DFT results

compound	space group	experimental value	functional	result
WAl	P4/nmm	-	PET-OMAD-S (machine-learned potential)	frequency of the lowest Γ-point optical mode (negative values denote imaginary frequencies) 141.3 cm-1; αV/3 (300 K) 7.320 10⁻⁶/K; Grüneisen coefficient at a temperature of 300 K 1.627; Cp at 300 K 45.76 J/(mol K); S_298.15 55.66 J/(mol K)
TiVC₂	P6̄m2	-	PET-OMAD-S (machine-learned potential)	frequency of the lowest Γ-point optical mode (negative values denote imaginary frequencies) 292.3 cm-1; αV/3 (300 K) 5.028 10⁻⁶/K; linear thermal expansivity normal to the c-axis at 300 K 5.061 10⁻⁶/K; CTE ∥ c at 300 K 4.960 10⁻⁶/K; Grüneisen coefficient at a temperature of 300 K 1.286; Cp at 300 K 69.16 J/(mol K)
GaAl₃P₃As	Pm	-	PET-OMAD-S (machine-learned potential)	frequency of the lowest Γ-point optical mode (negative values denote imaginary frequencies) 72.10 cm-1; αV/3 (300 K) 3.732 10⁻⁶/K; Grüneisen coefficient at a temperature of 300 K 0.513; Cp at 300 K 171.60 J/(mol K); S_298.15 194.72 J/(mol K)
RuAl3	Pm-3n	-	PET-OMAD-S (machine-learned potential)	frequency of the lowest Γ-point optical mode (negative values denote imaginary frequencies) 131.3 cm-1; αV/3 (300 K) 12.16 10⁻⁶/K; Grüneisen coefficient at a temperature of 300 K 2.052; Cp at 300 K 90.24 J/(mol K); S_298.15 104.36 J/(mol K)
scheelite-type LuVO4	I41/a	LuVO4 (zircon, I41/amd): linear thermal expansion coefficient 6.34 10⁻⁶/K (298 to 1273 K, average over axes, high-temperature XRD)	PET-OMAD-S (machine-learned potential)	frequency of the lowest Γ-point optical mode (negative values denote imaginary frequencies) 96.06 cm-1; αV/3 (300 K) 20.84 10⁻⁶/K; Grüneisen coefficient at a temperature of 300 K 2.544; Cp at 300 K 121.02 J/(mol K); S_298.15 128.34 J/(mol K)
TiIn	Pmma	-	PBEsol	frequency of the lowest Γ-point optical mode (negative values denote imaginary frequencies) 79.01 cm-1; αV/3 (300 K) 12.22 10⁻⁶/K; Grüneisen coefficient at a temperature of 300 K 1.745; Cp at 300 K 49.98 J/(mol K); S_298.15 71.32 J/(mol K)
MgCdSTe	R3m	-	PBEsol	frequency of the lowest Γ-point optical mode (negative values denote imaginary frequencies) 48.99 cm-1; αV/3 (300 K) 5.481 10⁻⁶/K; Grüneisen coefficient at a temperature of 300 K 0.539; Cp at 300 K 94.12 J/(mol K); S_298.15 148.76 J/(mol K)
half-Heusler LiAlSn	F4̄3m	-	PET-OMAD-S (machine-learned potential)	frequency of the lowest Γ-point optical mode (negative values denote imaginary frequencies) 258.8 cm-1; αV/3 (300 K) 14.90 10⁻⁶/K; Grüneisen coefficient at a temperature of 300 K 1.145; Cp at 300 K 69.18 J/(mol K); S_298.15 91.74 J/(mol K)
Be₅Zr	P6/mmm	-	PBEsol	frequency of the lowest Γ-point optical mode (negative values denote imaginary frequencies) 268.7 cm-1; αV/3 (300 K) 8.592 10⁻⁶/K; Grüneisen coefficient at a temperature of 300 K 1.199; Cp at 300 K 104.34 J/(mol K); S_298.15 79.02 J/(mol K)
YFe2Si2	I4/mmm	-	PBEsol	frequency of the lowest Γ-point optical mode (negative values denote imaginary frequencies) 165.4 cm-1; αV/3 (300 K) 7.303 10⁻⁶/K; Grüneisen coefficient at a temperature of 300 K 1.338; Cp at 300 K 111.10 J/(mol K); S_298.15 119.70 J/(mol K)
PbSi₃O₈	P2/m	-	PET-OMAD-S (machine-learned potential)	frequency of the lowest Γ-point optical mode (negative values denote imaginary frequencies) 141.4 cm-1; αV/3 (300 K) 4.404 10⁻⁶/K; Grüneisen coefficient at a temperature of 300 K 1.018; Cp at 300 K 196.8 J/(mol K); S_298.15 159.4 J/(mol K)
BaCuSb	P-6m2	-	r2SCAN	frequency of the lowest Γ-point optical mode (negative values denote imaginary frequencies) 86.82 cm-1; αV/3 (300 K) 12.10 10⁻⁶/K; linear thermal expansivity normal to the c-axis at 300 K 12.96 10⁻⁶/K; CTE ∥ c at 300 K 10.37 10⁻⁶/K; Grüneisen coefficient at a temperature of 300 K 1.508; Cp at 300 K 74.31 J/(mol K)
Hf₂N₂S	P3̄m1	-	r2SCAN	frequency of the lowest Γ-point optical mode (negative values denote imaginary frequencies) 122.5 cm-1; αV/3 (300 K) 6.579 10⁻⁶/K; linear thermal expansivity normal to the c-axis at 300 K 5.146 10⁻⁶/K; CTE ∥ c at 300 K 9.445 10⁻⁶/K; Grüneisen coefficient at a temperature of 300 K 1.563; Cp at 300 K 98.15 J/(mol K)
AgGa₃As₂Se₂	P4̄m2	-	PBEsol	frequency of the lowest Γ-point optical mode (negative values denote imaginary frequencies) 34.61 cm-1; αV/3 (300 K) 5.772 10⁻⁶/K; Grüneisen coefficient at a temperature of 300 K 0.666; Cp at 300 K 189.12 J/(mol K); S_298.15 296.64 J/(mol K)
IrCd2	Fm-3m	-	PET-OMAD-S (machine-learned potential)	frequency of the lowest Γ-point optical mode (negative values denote imaginary frequencies) 136.1 cm-1; αV/3 (300 K) 7.394 10⁻⁶/K; Grüneisen coefficient at a temperature of 300 K 1.286; Cp at 300 K 73.41 J/(mol K); S_298.15 130.41 J/(mol K)
Sc2InGaN4	P2/m	-	PBEsol	frequency of the lowest Γ-point optical mode (negative values denote imaginary frequencies) 90.83 cm-1; αV/3 (300 K) 10.96 10⁻⁶/K; Grüneisen coefficient at a temperature of 300 K 2.270; Cp at 300 K 162.80 J/(mol K); S_298.15 159.12 J/(mol K)
Mg₃S₂Se	Immm	-	PBEsol	frequency of the lowest Γ-point optical mode (negative values denote imaginary frequencies) 120.6 cm-1; αV/3 (300 K) 15.66 10⁻⁶/K; Grüneisen coefficient at a temperature of 300 K 1.671; Cp at 300 K 140.58 J/(mol K); S_298.15 168.90 J/(mol K)
Ti₂MoAl	P4/mmm	-	r2SCAN	frequency of the lowest Γ-point optical mode (negative values denote imaginary frequencies) 175.4 cm-1; αV/3 (300 K) 7.221 10⁻⁶/K; Grüneisen coefficient at a temperature of 300 K 1.316; Cp at 300 K 92.68 J/(mol K); S_298.15 104.72 J/(mol K)
β-ZrSi	Cmcm	ZrSi (phase not stated): linear thermal expansion coefficient 8.3 10⁻⁶/K	PBEsol	frequency of the lowest Γ-point optical mode (negative values denote imaginary frequencies) 162.5 cm-1; αV/3 (300 K) 7.130 10⁻⁶/K; Grüneisen coefficient at a temperature of 300 K 1.532; Cp at 300 K 44.42 J/(mol K); S_298.15 47.42 J/(mol K)
AuAgTe₄	P2/c	-	r2SCAN	frequency of the lowest Γ-point optical mode (negative values denote imaginary frequencies) 42.74 cm-1; αV/3 (300 K) 14.83 10⁻⁶/K; Grüneisen coefficient at a temperature of 300 K 0.957; Cp at 300 K 148.32 J/(mol K); S_298.15 285.96 J/(mol K)
sellaite (MgF₂)	-	linear thermal expansion coefficient 11.1 10⁻⁶/K (polycrystal, 293 K), linear thermal expansion coefficient 8.9 10⁻⁶/K (single crystal, in the basal plane, at 273 or 293 K), linear thermal expansion coefficient 13.6 10⁻⁶/K (rutile, along c, 298 K), Grüneisen parameter 1.02 (298 K), heat capacity 61.89 J/(mol K) (rutile, 298 K)	PBEsol	frequency of the lowest Γ-point optical mode (negative values denote imaginary frequencies) 83.36 cm-1; αV/3 (300 K) 9.653 10⁻⁶/K; linear thermal expansivity normal to the c-axis at 300 K 7.845 10⁻⁶/K; CTE ∥ c at 300 K 13.27 10⁻⁶/K; Grüneisen coefficient at a temperature of 300 K 0.948; Cp at 300 K 61.23 J/(mol K)
Zr₂Sn	I4/mmm	-	r2SCAN	frequency of the lowest Γ-point optical mode (negative values denote imaginary frequencies) 153.5 cm-1; αV/3 (300 K) 8.211 10⁻⁶/K; linear thermal expansivity normal to the c-axis at 300 K 7.130 10⁻⁶/K; CTE ∥ c at 300 K 10.38 10⁻⁶/K; Grüneisen coefficient at a temperature of 300 K 1.504; Cp at 300 K 73.74 J/(mol K)
CuAl2-type Ta₂Ni	-	-	PBEsol	frequency of the lowest Γ-point optical mode (negative values denote imaginary frequencies) 73.73 cm-1; αV/3 (300 K) 6.450 10⁻⁶/K; Grüneisen coefficient at a temperature of 300 K 1.710; Cp at 300 K 73.47 J/(mol K); S_298.15 105.90 J/(mol K)
MgNbGa₂	P4/mmm	-	PBEsol	frequency of the lowest Γ-point optical mode (negative values denote imaginary frequencies) 142.0 cm-1; αV/3 (300 K) 13.47 10⁻⁶/K; Grüneisen coefficient at a temperature of 300 K 1.836; Cp at 300 K 96.76 J/(mol K); S_298.15 128.88 J/(mol K)